First-principles data

With r²SCAN, we obtain for ordered Zn2Ga2.5Al0.5 [P-1, No. 2] an energy above hull of 86 meV/atom, a cohesive energy of 2.28 eV/atom, a states at Fermi level of 0.27 per eV per atom, an unenhanced Sommerfeld coefficient of 3.20 mJ/(mol K²) and a density of 6.14 g/cm³.

Calculations on Y2SbTe [P4/mmm, No. 123] with r²SCAN+rVV10 yield an energy above hull of 6 meV/atom, a cohesive energy of 5.02 eV/atom, a states at Fermi level of 0.35 per eV per atom, an unenhanced Sommerfeld coefficient of 3.28 mJ/(mol K²), a density of 6.08 g/cm³ and a formation energy with spin-orbit coupling of -1.517 eV/atom.

Calculations on Ca2Au7Al3 [P2/m] with r²SCAN yield an energy above hull of 62 meV/atom, a cohesive energy of 3.83 eV/atom, a states at Fermi level of 0.37 per eV per atom, an unenhanced Sommerfeld coefficient of 10.6 mJ/(mol K²), a density of 10.88 g/cm³ and a formation energy with spin-orbit coupling of -0.609 eV/atom.

Calculations on CrReO4 [C2/m] with r²SCAN+U yield an energy above hull of 0.0 meV/atom, a states at Fermi level of 0.08 per eV per atom, an unenhanced Sommerfeld coefficient of 1.14 mJ/(mol K²), a density of 8.13 g/cm³ and a formation energy with spin-orbit coupling of -2.041 eV/atom.